Simulation summary

When Mg2Ca2LiB3N6 in Fmmm is calculated with DFT-r2SCAN, the unit-cell volume is 633.1 Å³ and the number of formula units Z is 4.

We ran PET-OMat-S+D3(BJ) (machine-learned potential) on InAl3Sb4 in I-42m and found that its conventional cell volume (16 atoms) is 487.2 Å³.

We ran GFN1-xTB (tight binding) on Ga3P2As in P3m1 and found that its cell volume V (6 atoms) is 137.8 Å³ and its volume per atom is 22.96 Å³.

We ran DFT-r2SCAN on GaAl2Zn6V3 in C2/m and found that its volume of the conventional unit cell (Z = 2) is 329.2 Å³.